Calculated properties

compound & symmetry & functional & result \\
\hline
BaSrInO3Cl & P4/nmm & a learned potential, harmonic, on a structure that the potential relaxed and DFT didn't & ratio of the lowest phonon gap's upper edge to its lower (1 if there is no gap) by a learned potential 1.02; zero-point energy by a learned potential 43.7 meV per atom; vibrational entropy at 298 K by a learned potential 203.0 J/(mol K) \\
YZr₅P₆ & C2/m, monoclinic & r²SCAN & energy above hull 45 meV/atom; cohesive energy 5.97 eV/atom; states at Fermi level 0.40 per eV per atom; unenhanced Sommerfeld coefficient 11.3 mJ/(mol K²); density 5.29 g/cm³ \\
Sr₂Mg₆In₃ & P-62m, hexagonal & r²SCAN & energy above hull 60 meV/atom; cohesive energy 2.14 eV/atom; states at Fermi level 0.54 per eV per atom; unenhanced Sommerfeld coefficient 14.1 mJ/(mol K²); density 3.52 g/cm³ \\
TiCo2Be & R-3m & r²SCAN+DMFT at 600 K with a fixed double counting & magnetic ions' share of the states at the poorer edge of the gap by DMFT, taken as 0 if there is no gap or a wide band sets it 0.00 %; electronic heat capacity coefficient by DMFT 10.8 mJ/(mol K²) \\